C<sub>9</sub>H<sub>13</sub>N<sub>3</sub>O in P-1 by r2SCAN+rVV10 => electron effective mass m* 2.60 m_0
Bi<sub>7</sub>O<sub>5</sub>F<sub>11</sub> in C2 by r²SCAN => electron effective mass m* 1.00 m_0
Be<sub>2</sub>Li<sub>2</sub>S<sub>3</sub> in C2/c by r²SCAN => electron effective mass m* 0.71 m_0
Be<sub>4</sub>HgS<sub>5</sub> in I-4m2 by HSE06 => electron effective mass m* 0.48 m_0
Rb3CeNp2S6 in C2/m by r2SCAN+rVV10 => electron effective mass m* 0.60 m_0
barium zirconate in I4/mcm, +4.5% shear strain between [100] and [001] by optPBE-vdW => electron effective mass m* 0.54 m_0
Ba<sub>10</sub>N<sub>5</sub>ICl<sub>4</sub> in R-3m by r2SCAN+rVV10 => electron effective mass m* 0.75 m_0
Sn<sub>2</sub>H<sub>2</sub>Cl<sub>4</sub> in P2<sub>1</sub>/c by LDA (remark: doubtful: it relaxed to a cell whose proportions differ from the given one's by over 8%) => electron effective mass m* 0.94 m_0
Ge<sub>4</sub>SeTe<sub>3</sub> in Pm, +0.8% uniaxial strain along [100] by r2SCAN+rVV10 (remark: doubtful: the gap is so narrow that the bands may be inverted) => electron effective mass m* 0.29 m_0
NiSmSb in F-43m by r²SCAN => electron effective mass m* 0.68 m_0
Sr5PbO6 in C2/m by r²SCAN => electron effective mass m* 0.97 m_0
Sc2OSeF2 in R-3m by r²SCAN => electron effective mass m* 1.28 m_0
Pb<sub>9</sub>Cl<sub>2</sub>O<sub>8</sub>F<sub>16</sub> in R-3 by r2SCAN+rVV10 => electron effective mass m* 3.10 m_0
C<sub>15</sub>H<sub>16</sub>O<sub>4</sub> in P2<sub>1</sub> by r2SCAN+rVV10 => electron effective mass m* 10.00 m_0
Ca2YOsO6 in P21/c by r²SCAN => electron effective mass m* 1.20 m_0
Cs<sub>2</sub>TeCl<sub>4</sub>Br<sub>2</sub> in I4/mmm by PBEsol+D3(BJ) => electron effective mass m* 0.63 m_0